DFT results

Crystal & Symmetry & Functional & ⟨q$_{Bader}$⟩(C) [e] & ⟨q$_{Bader}$⟩(H) [e] & ⟨q$_{Bader}$⟩(O) [e] & ⟨q$_{Bader}$⟩(N) [e] \\
\hline
C$_{16}$H$_{14}$N$_{4}$O$_{4}$ & #2 & r2SCAN+rVV10 & 0.34 & 0.11 & -0.83 & -0.90 \\